Calculated properties

[r²SCAN] amorphous Co75P25 (remark: a learned potential made the glass): phonon entropy at 300 K = 3.27 k_B per atom, zero-point energy (ZPE) = 42.2 meV atom⁻¹
[r2SCAN+rVV10] amorphous B18C60N17H5 (2.467 g/cm3) (remark: a learned potential made the glass): phonon entropy at 300 K = 0.690 k_B per atom, zero-point energy (ZPE) = 164 meV atom⁻¹
[r2SCAN+rVV10] amorphous Si29Se71 (remark: a learned potential made the glass): phonon entropy at 300 K = 4.29 k_B per atom, zero-point energy (ZPE) = 38.1 meV atom⁻¹
[r2SCAN+rVV10] amorphous C81H19 (2.298 g/cm3) (remark: a learned potential made the glass): phonon entropy at 300 K = 0.570 k_B per atom, zero-point energy (ZPE) = 194 meV atom⁻¹
[r2SCAN+rVV10] amorphous Si0.69Ca0.31O0.759N0.621 (remark: a learned potential made the glass): phonon entropy at 300 K = 1.74 k_B per atom, zero-point energy (ZPE) = 95.3 meV atom⁻¹
[r2SCAN+rVV10] amorphous As37Te63 (remark: a learned potential made the glass): phonon entropy at 300 K = 5.72 k_B per atom, zero-point energy (ZPE) = 20.2 meV atom⁻¹
[r2SCAN+rVV10] amorphous 39.9Ta2O5·50.3HfO2·9.8SiO2 (remark: a learned potential made the glass): phonon entropy at 300 K = 2.42 k_B per atom, zero-point energy (ZPE) = 72.4 meV atom⁻¹
[r2SCAN+rVV10] amorphous B58Ca37Al5 oxynitride with 44% N (remark: a learned potential made the glass): phonon entropy at 300 K = 1.82 k_B per atom, zero-point energy (ZPE) = 106 meV atom⁻¹
[r2SCAN+rVV10] amorphous 55HfO2·45TiO2 (remark: a learned potential made the glass): phonon entropy at 300 K = 2.27 k_B per atom, zero-point energy (ZPE) = 71.0 meV atom⁻¹
[r2SCAN+rVV10] amorphous Si26Ag16S58 (remark: a learned potential made the glass): phonon entropy at 300 K = 3.60 k_B per atom, zero-point energy (ZPE) = 47.8 meV atom⁻¹
[r2SCAN+rVV10] amorphous 51TiO2·49BaO (remark: a learned potential made the glass): phonon entropy at 300 K = 2.89 k_B per atom, zero-point energy (ZPE) = 61.6 meV atom⁻¹
[r2SCAN+rVV10] amorphous Sb20Se80: phonon entropy at 300 K = 5.44 k_B per atom, zero-point energy (ZPE) = 22.6 meV atom⁻¹
[r²SCAN] amorphous Fe57Ni27Ta16 (remark: a learned potential made the glass; some cells are partly ordered): phonon entropy at 300 K = 3.81 k_B per atom, zero-point energy (ZPE) = 34.1 meV atom⁻¹
[r2SCAN+rVV10] amorphous 39.3Al2O3·57.1SiO2·3.6B2O3 (remark: a learned potential made the glass): phonon entropy at 300 K = 1.65 k_B per atom, zero-point energy (ZPE) = 98.8 meV atom⁻¹
[r2SCAN+rVV10] amorphous Si55P30K15 oxide (remark: a learned potential made the glass; the cells have voids): phonon entropy at 300 K = 1.96 k_B per atom, zero-point energy (ZPE) = 100 meV atom⁻¹
[r2SCAN+rVV10] amorphous As10Sb20Te17Se53 (remark: a learned potential made the glass): phonon entropy at 300 K = 5.48 k_B per atom, zero-point energy (ZPE) = 21.8 meV atom⁻¹